Formula & Symmetry & Method & Mean atomic volume [Å3/atom] \\
\hline
MnMo$_{2}$Cl$_{10}$ & P$\bar{1}$, no. 2 & r2SCAN+U+rVV10 & 24.6 \\
KRbLiHgF$_{6}$ & P4$_{2}$/mmc, no. 131 & DFT-PBEsol & 14.8 \\